Computed values

Compound, Symmetry, Method, Remark, Result
NaCu2Si, No. 166, r2SCAN, -, total spin moment per formula unit 0.00 μB
FeRhNi4, No. 38, LDA, -, net magnetic moment 6.00 μB/formula unit
Nd8YCr7O24, P-1, HSE06, 4f moments left out, net magnetic moment 3.00 μB per formula unit
AgVMoTeO8, No. 13, r2SCAN, -, total spin moment 0.00 μB per formula unit
CeIn, Pmmm, r2SCAN, -, magnetic moment per formula unit 0.00 μB
RbTlTe, No. 129, r2SCAN+rVV10, -, net magnetic moment 0.00 μB/formula unit
BaAu12, No. 226, r2SCAN, -, magnetic moment per formula unit 0.00 μB
ZrCrNbN3, Imm2, PBE, another spin order may be lower, net magnetic moment 2.44 μB per formula unit
Sc3CuO, No. 221, r2SCAN, -, magnetic moment 0.00 μB per formula unit
stannite Cu2CoSiS4, -, HSE06, -, magnetic moment 0.00 μB per formula unit
GdAlO2, No. 147, r2SCAN, the magnetic order is undecided, total magnetization per formula unit 2.6 μB
RbCu2P, No. 166, r2SCAN, -, net magnetic moment 0.00 μB/formula unit